Calculated properties

At the r2SCAN level, a (100)-oriented surface of L12-ordered CrPt3 (top layer 2 Pt, then CrPt and, on the other side, top layer CrPt, then 2 Pt and CrPt) shows an averaged surface energy E_surf of 2.22 J m⁻² and a mean direction-averaged surface stress (tensile positive) of 2.1 N/m. At the r²SCAN+rVV10 level, La6SiP2Se3 in C2/m shows a single-crystal elastic constant C44 of 72.5 GPa, a single-crystal elastic constant C55 of 35.2 GPa, a single-crystal elastic constant C66 of 30.6 GPa, a single-crystal elastic constant C15 of 20.0 GPa, a single-crystal elastic constant C25 of -10.3 GPa and a single-crystal elastic constant C35 of -7.8 GPa. According to r²SCAN+U and HSE06, In2CrSbO8 in Cmmm has a highest polar longitudinal optical phonon frequency of 835 1/cm. According to r2SCAN, tetragonal BaRu2Ge2 in I4/mmm has a L* value of 69, an a* coordinate in CIELAB color space of -1, a color parameter b* of 1 and a C* value in CIELAB color space of 1.